{"formula": "34.2B2O3-34.9MgO-17.4SiO2-13.4CaO glass (mol%)", "xc": "r²SCAN with HSE06's shift", "remark": "a learned potential made the glass", "calculated optical band gap Eg from the Tauc plot [eV]": 6.624, "n at 633 nm": 1.582}
{"formula": "Zn(0001) on KBr(001) (rock salt structure)", "xc": "r²SCAN+rVV10 with HSE06 band edges", "n-type SBH [eV]": 2.76}
{"formula": "Li5SbTe", "sg": "P4/mmm, No. 123", "xc": "r²SCAN+rVV10", "calculated bandgap [eV]": 1.06}
{"formula": "ordered SrSe0.8S0.2", "sg": "I4/mmm, No. 139", "case": "conduction electrons", "xc": "HSE06 with spin–orbit coupling", "Seebeck coefficient α for a doping density of 1e+18/cm³ at 300 K [μV K⁻¹]": -487, "Seebeck coefficient α for a doping density of 1e+19/cm³ at 300 K [μV K⁻¹]": -292, "Seebeck coefficient α for a doping density of 1e+20/cm³ at 300 K [μV K⁻¹]": -118}
{"formula": "copper nickel bromide (Cu3NiBr8)", "sg": "C2/m, No. 12", "xc": "r²SCAN+U+rVV10", "calculated bandgap [eV]": 0.62}
{"formula": "FeNi5", "sg": "P4/mmm", "xc": "HSEsol", "near-Fermi-level density of states (DOS, window half-width ≈ 0.2 eV) [states/eV per atom]": 0.444, "spin polarization near the Fermi level [%]": -53.05, "maximum site-projected spin moment [μB]": 3.168}
{"formula": "titanium telluride (TiTe3)", "sg": "P21/m, No. 11", "xc": "r²SCAN+rVV10", "CIELAB lightness L*": 74, "colour parameter a*": -2, "CIELAB b*": -5, "chroma C*": 6}
{"formula": "AgCaGaMg2Te5", "sg": "C2221, No. 20", "xc": "r²SCAN+rVV10", "bulk modulus B [GPa]": 38}
{"formula": "Tutton salt Tl2Mn(SeO4)2·6H2O", "xc": "r²SCAN+U", "ΔEf [eV/atom]": -1.12}
{"formula": "Be2N2OSi", "sg": "Cmc21, No. 36", "xc": "r²SCAN", "calculated bandgap [eV]": 6.27}
{"formula": "V-Pd-Au compound VPd2Au", "sg": "P4/mmm, No. 123", "xc": "HSE06", "volume per atom [Å3/atom]": 15.0}
{"formula": "Ge2S3Sr", "sg": "P-3m1, No. 164", "xc": "PET-OMat-S (machine-learned potential)", "lowest zone-centre optic mode frequency (negative when imaginary) [cm-1]": -82.34}
{"formula": "SSb2Te2", "sg": "R-3m, No. 166", "xc": "r²SCAN with spin–orbit coupling", "remark": "The undoped crystal's own electrons and holes change the coefficient by 10 μV/K or more up to 10¹⁸ per cm³ at 300 K, up to 10¹⁹ at 600 K and up to 10¹⁹ at 900 K, and the second set's often at heavier doping and lower temperature too. Those values hang on the gap, and on giving electrons and holes the same relaxation time. r2SCAN usually makes a gap too narrow. HSE06 gives these bands a gap of 0.15 eV", "thermoelectric power of the undoped crystal at 600 K with density-of-states scattering [μV K⁻¹]": -14, "thermoelectric power of the undoped crystal at 900 K with density-of-states scattering [μV K⁻¹]": -15}
{"formula": "Fm-3m CoSi2(111) on Cmc21 Si2N2O(010)", "xc": "r²SCAN+rVV10 with HSE06 band edges", "remark": "this method failed a lab check: a barrier's change between two metals on one substrate", "n-type SBH [eV]": 3.83, "p-type SBH [eV]": 2.82}
{"formula": "AlGeS", "sg": "R-3m, No. 166", "xc": "HSE06", "minimum direct CB1–CB2 splitting near the CBM (HSE06, up to 5 eV) [eV]": 0.16, "HSE06-calculated limited DOS effective mass of electrons [m0]": 1.89}
{"formula": "ScV2MoC3H", "sg": "C2/m, No. 12", "xc": "r²SCAN", "ΔEf [eV/atom]": -0.54}
{"formula": "barium platinum silicide (BaPt4Si12)", "sg": "Im-3, No. 204", "xc": "r²SCAN", "Drude plasma energy ħΩ_p [eV]": 3.90, "vF,rms [×10⁵ m/s]": 4.25, "ρλ [×10⁻¹⁶ Ω m²]": 15.1}
{"formula": "Ac", "sg": "Fm-3m", "xc": "r²SCAN", "density of states at the Fermi energy including spin-orbit interaction [per eV per atom]": 1.78}
{"formula": "copper manganese thorium oxide (Cu3Mn4ThO12)", "sg": "Im-3, No. 204", "xc": "r²SCAN+U", "log-log slope of magnetic moment versus volume": 0.66, "bulk modulus B [GPa]": 212}
{"formula": "Ag2SiTe4Zn", "sg": "I-4, No. 82", "case": "Te vacancy (VTe), in the growth that favours it most", "xc": "r²SCAN+rVV10 with HSE06 band edges", "remark": "further charges may be stable", "formation energy ΔEf with the Fermi level at the center of the bandgap [eV]": 2.10}
{"formula": "titanium ruthenium telluride (TiRu2Te)", "sg": "Fm-3m, No. 225", "xc": "r²SCAN", "ρ_calc [g/cm3]": 9.88, "cohesive energy of the solid [eV/atom]": 5.04, "total DOS at the Fermi energy [per eV per atom]": 0.363}
{"formula": "potassium lead protactinium sulfide (K2PbPaS4)", "sg": "P2/m, No. 10", "xc": "r²SCAN+rVV10", "number of electrons in occupied 3p states per K atom": 6.0, "centroid of the occupied K 3p PDOS (E_VBM = 0) [eV]": -14.71, "number of electrons in occupied 6s states per Pb atom": 1.9, "centroid of the occupied Pb 6s PDOS (E_VBM = 0) [eV]": -7.68, "number of electrons in occupied 6p states per Pb atom": 1.5, "number of electrons in occupied 6d states per Pa atom": 2.3}
{"formula": "Ba-Pt-Ag compound Ba3PtAg", "sg": "Cmmm, No. 65", "xc": "r²SCAN", "number of electrons in occupied 5p states per Ba atom": 6.0, "normalized first moment of the occupied Ba 5p projected density of states about EF [eV]": -14.32, "number of electrons in occupied 5d states per Pt atom": 9.5, "normalized first moment of the occupied Pt 5d projected density of states about EF [eV]": -3.06, "number of electrons in occupied 4d states per Ag atom": 9.9, "normalized first moment of the occupied Ag 4d projected density of states about EF [eV]": -4.77}
{"formula": "radium iridium fluoride (RaIrF6)", "sg": "R-3m, No. 166", "xc": "r²SCAN shifted to the HSE06 gap", "static index of refraction (electronic only)": 1.66, "electronic dielectric constant": 2.75, "n(589 nm)": 1.75, "birefringence Δn at long wavelengths": 0.057, "optical anisotropy Δn (589 nm)": 0.063, "absorption threshold for vertical transitions at α = 1 μm⁻¹ [eV]": 2.23}